Calculated properties

At the r2SCAN level, Sn2PbSiO8 [Cmmm] shows a lowest optical phonon at the zone centre (negative if imaginary) of 94.94 cm⁻¹, a mean linear thermal expansion coefficient at 300 K of 4.025 10⁻⁶/K, a mean Grüneisen parameter at 300 K of 0.933, a heat capacity at constant pressure at 300 K of 217.1 J/(mol K) and an entropy at 298.15 K of 202.0 J/(mol K).
At the r2SCAN level, cubic Sc3Zn3C [Fd-3m] shows an energy above hull of 0.0 meV/atom, a cohesive energy of 4.01 eV/atom, a states at Fermi level of 0.45 per eV per atom, an unenhanced Sommerfeld coefficient of 7.49 mJ/(mol K²) and a density of 5.11 g/cm³.
At the r2SCAN level, orthorhombic ScMg5Cu6 [Cmmm] shows an energy above hull of 69 meV/atom, a cohesive energy of 3.09 eV/atom, a states at Fermi level of 0.36 per eV per atom, an unenhanced Sommerfeld coefficient of 10.2 mJ/(mol K²) and a density of 4.87 g/cm³.
At the r2SCAN level, Ba2VS3F2 [Pnma] shows a vibrational entropy (50 K) of 28.8 J/(mol K), a vibrational entropy (100 K) of 88.0 J/(mol K), a vibrational entropy (200 K) of 188.0 J/(mol K), a vibrational entropy (298 K) of 257.6 J/(mol K), a vibrational entropy (600 K) of 390.4 J/(mol K) and a vibrational entropy (1000 K) of 490.4 J/(mol K).
According to r2SCAN, cubic Sc12Co6In [Im-3] has an energy above hull of 47 meV/atom, a cohesive energy of 4.38 eV/atom, a states at Fermi level of 0.67 per eV per atom, an unenhanced Sommerfeld coefficient of 30.2 mJ/(mol K²) and a density of 4.60 g/cm³.
According to r2SCAN, monoclinic Fe6BP [C2] has an energy above hull of 21 meV/atom, a cohesive energy of 4.90 eV/atom, a states at Fermi level of 0.53 per eV per atom, an unenhanced Sommerfeld coefficient of 10.00 mJ/(mol K²) and a density of 7.33 g/cm³.
According to r2SCAN, quasi-harmonic to first order, at constant pressure, with the electrons' part, if any, ErIrGe2 [Immm] has a heat capacity at constant pressure at 300 K by r2SCAN of 97.2 J/(mol K).
According to r2SCAN+rVV10, monoclinic Pt2GeO6 [C2/m] has an isochoric heat capacity (50 K) of 19.8 J/(mol K), an isochoric heat capacity (100 K) of 49.5 J/(mol K), an isochoric heat capacity (200 K) of 111.6 J/(mol K), an isochoric heat capacity (298 K) of 154.8 J/(mol K), an isochoric heat capacity (600 K) of 202.5 J/(mol K) and an isochoric heat capacity (1000 K) of 216.0 J/(mol K).
At the PBEsol+DMFT level, Sc3MoN4 [P2/c] shows an electronic heat capacity coefficient γ of 3.728 mJ/(mol K²).
According to r2SCAN+rVV10, orthorhombic CsEuBr3 [Pnma] has a vibrational entropy (50 K) of 75.0 J/(mol K), a vibrational entropy (100 K) of 144.0 J/(mol K), a vibrational entropy (200 K) of 225.0 J/(mol K), a vibrational entropy (298 K) of 273.5 J/(mol K), a vibrational entropy (600 K) of 360.0 J/(mol K) and a vibrational entropy (1000 K) of 423.5 J/(mol K).
According to PBEsol+DMFT, Ta2CoIr3 [R-3m] has an electronic heat capacity coefficient γ of 22.578 mJ/(mol K²).
At the r2SCAN level, Y4Pd3Pt [Pm] shows an energy above hull of 0.0 meV/atom, a cohesive energy of 5.34 eV/atom, a states at Fermi level of 0.63 per eV per atom, an unenhanced Sommerfeld coefficient of 11.92 mJ/(mol K²), a density of 8.14 g/cm³ and a formation energy with spin-orbit coupling of -1.028 eV/atom.
According to r2SCAN, cubic ordered Sr0.5Ca0.5Pt2 [F-43m] has an energy above hull of 9 meV/atom, a cohesive energy of 5.41 eV/atom, a states at Fermi level of 0.69 per eV per atom, an unenhanced Sommerfeld coefficient of 4.86 mJ/(mol K²), a density of 13.01 g/cm³ and a formation energy with spin-orbit coupling of -0.947 eV/atom.
According to r2SCAN, rhombohedral Cs2Zr(IO3)6 [R-3] has an isochoric heat capacity (50 K) of 167 J/(mol K), an isochoric heat capacity (100 K) of 305 J/(mol K), an isochoric heat capacity (200 K) of 451 J/(mol K), an isochoric heat capacity (298 K) of 532 J/(mol K), an isochoric heat capacity (600 K) of 624 J/(mol K) and an isochoric heat capacity (1000 K) of 653 J/(mol K).
At the r2SCAN level, Sc12Ni6Bi [Im-3] shows an energy above hull of 8 meV/atom, a cohesive energy of 4.55 eV/atom, a states at Fermi level of 1.05 per eV per atom, an unenhanced Sommerfeld coefficient of 46.9 mJ/(mol K²), a density of 4.92 g/cm³ and a formation energy with spin-orbit coupling of -0.409 eV/atom.
According to r2SCAN, tetragonal YPtAuGa2 [P4/nmm] has an energy above hull of 11 meV/atom, a cohesive energy of 4.65 eV/atom, a states at Fermi level of 0.45 per eV per atom, an unenhanced Sommerfeld coefficient of 5.35 mJ/(mol K²), a density of 10.83 g/cm³ and a formation energy with spin-orbit coupling of -0.875 eV/atom.
At the PBEsol+DMFT at 600 K with a fixed double counting level, tetragonal TaMn4Al4Si6 [I4/mmm] (double counting: fixed, bands: pbesol, kelvin: 600) shows a magnetic ions' share of the states at the poorer edge of the gap by DMFT, taken as 0 if there is no gap or a wide band sets it of 0.00 % and an electronic heat capacity coefficient by DMFT of 6 mJ/(mol K²).
According to PET-MAD, harmonic, on a structure that the potential relaxed and DFT didn't, monoclinic Bi2ZnZrO6 [P21/c] has a ratio of the lowest phonon gap's upper edge to its lower (1 if there is no gap) by a learned potential of 1, a zero-point energy by a learned potential of 50.4 meV per atom and a vibrational entropy at 298 K by a learned potential of 259 J/(mol K).
At the r2SCAN+U+rVV10 level, monoclinic FrV2Br6 [C2/m] shows an energy above hull of 62 meV/atom, a states at Fermi level of 0.41 per eV per atom, an unenhanced Sommerfeld coefficient of 8.73 mJ/(mol K²), a density of 4.16 g/cm³ and a formation energy with spin-orbit coupling of -1.287 eV/atom.
At the r2SCAN level, orthorhombic Ba2SrGa2Si2 [Immm] shows an energy above hull of 2 meV/atom, a cohesive energy of 3.55 eV/atom, a states at Fermi level of 0.29 per eV per atom, an unenhanced Sommerfeld coefficient of 4.76 mJ/(mol K²) and a density of 4.53 g/cm³.
According to PBEsol+DMFT, the (101) surface plane of tetragonal CoPt [I41/amd] (thickness t = 10.0 Å) has an electronic heat capacity coefficient γ of 47.14 mJ/(mol K²).
At the r2SCAN level, rhombohedral Ti3N2 [R-3c] shows an energy above hull of 55 meV/atom, a cohesive energy of 6.35 eV/atom, a states at Fermi level of 0.39 per eV per atom, an unenhanced Sommerfeld coefficient of 4.65 mJ/(mol K²) and a density of 5.12 g/cm³.
At the r2SCAN level, Ba2Sr2Au [P4/mmm] shows an energy above hull of 14 meV/atom, a cohesive energy of 2.57 eV/atom, a states at Fermi level of 0.84 per eV per atom, an unenhanced Sommerfeld coefficient of 9.90 mJ/(mol K²), a density of 4.18 g/cm³ and a formation energy with spin-orbit coupling of -0.350 eV/atom.
According to r2SCAN, Sc3Ga2Al [P4/mmm] has an energy above hull of 55 meV/atom, a cohesive energy of 4.13 eV/atom, a states at Fermi level of 0.41 per eV per atom, an unenhanced Sommerfeld coefficient of 5.76 mJ/(mol K²) and a density of 4.43 g/cm³.